Computed values

Q: What does r2SCAN+rVV10 give for ruthenium-99 Mössbauer spectra of C13H16Ru in P-1, No. 2?
A: The isomer shift against Ru metal (Ru) is -0.55 mm/s, the quadrupole coupling (Ru) is -0.47 mm/s, the field gradient Vzz (Ru) is -6.06 ×10²¹ V/m² and the field gradient's asymmetry (Ru) is 0.47.

Q: What does r²SCAN give for Ba4AgBi3O12 in Im-3m, No. 229?
A: The sunlight absorbed by an opaque piece is 76 %, the daylight through a 10 nm film is 69 % and the mean interband ε2 from 800 to 2500 nm is 7.7.